{"compound": "Ba6Cu2Sn7", "space_group": "C2/m", "method": "r2SCAN meta-GGA", "nearest neighbours (Cu–Sn) [Å]": 2.79, "nearest neighbours (Sn–Sn) [Å]": 2.94, "nearest neighbours (Ba–Sn) [Å]": 3.51}
{"compound": "CoVO4", "space_group": "Cmcm", "method": "r²SCAN+U", "nearest neighbours (V–O) [Å]": 1.65, "nearest neighbours (Co–O) [Å]": 1.88}
{"compound": "Ba3Rh2In", "space_group": "P21/c", "method": "r2SCAN meta-GGA", "nearest neighbours (Rh–In) [Å]": 2.67, "nearest neighbours (Ba–Rh) [Å]": 2.78}
{"compound": "Mg2ZnIn", "space_group": "P4/mmm", "method": "r2SCAN meta-GGA", "nearest neighbours (Mg–Zn) [Å]": 2.84, "nearest neighbours (In–In) [Å]": 3.17}
{"compound": "Mg2WRh3", "space_group": "P4/mmm", "method": "r2SCAN meta-GGA", "nearest neighbours (Mg–Rh) [Å]": 2.65, "nearest neighbours (W–Rh) [Å]": 2.69}
{"compound": "Rb3HTe", "space_group": "Pm-3m", "method": "r²SCAN+rVV10", "nearest neighbours (Rb–H) [Å]": 2.77, "nearest neighbours (Rb–Te) [Å]": 3.92}
{"compound": "ReBe2", "space_group": "P63/mmc", "method": "r2SCAN meta-GGA", "nearest neighbours (Be–Be) [Å]": 2.15, "nearest neighbours (Re–Be) [Å]": 2.54}
{"compound": "Cs-I", "method": "r2SCAN meta-GGA", "nearest neighbours (Cs–Cs) [Å]": 5.43}
{"compound": "Fe6CoPt", "space_group": "R-3m", "method": "r2SCAN meta-GGA", "nearest neighbours (Fe–Co) [Å]": 2.43, "nearest neighbours (Fe–Fe) [Å]": 2.43, "nearest neighbours (Fe–Pt) [Å]": 2.54}
{"compound": "LaBi2O4At", "space_group": "P4/mmm", "method": "r2SCAN meta-GGA", "nearest neighbours (Bi–O) [Å]": 2.26, "nearest neighbours (La–O) [Å]": 2.51, "nearest neighbours (Bi–At) [Å]": 3.74}
{"compound": "NdSb", "space_group": "Fm-3m", "method": "r²SCAN+rVV10", "nearest neighbours (Nd–Sb) [Å]": 3.18}
{"compound": "Na2PtF6", "space_group": "P42/mnm", "method": "r2SCAN meta-GGA", "nearest neighbours (Pt–F) [Å]": 1.95, "nearest neighbours (Na–F) [Å]": 2.24}
{"compound": "HgZnSe2", "space_group": "P-4m2", "method": "r²SCAN+rVV10", "nearest neighbours (Zn–Se) [Å]": 2.46, "nearest neighbours (Hg–Se) [Å]": 2.65}
{"compound": "Hf6NbBi2", "space_group": "P-62m", "method": "r2SCAN meta-GGA", "nearest neighbours (Hf–Nb) [Å]": 2.71, "nearest neighbours (Hf–Bi) [Å]": 3.03}
{"compound": "LaY2Rh2", "space_group": "Cmcm", "method": "r2SCAN meta-GGA", "nearest neighbours (La–Rh) [Å]": 2.80, "nearest neighbours (Y–Rh) [Å]": 2.81}
{"compound": "Ca2LaGa4", "space_group": "Immm", "method": "r2SCAN meta-GGA", "nearest neighbours (Ga–Ga) [Å]": 2.49, "nearest neighbours (Ca–Ga) [Å]": 3.14, "nearest neighbours (La–Ga) [Å]": 3.33}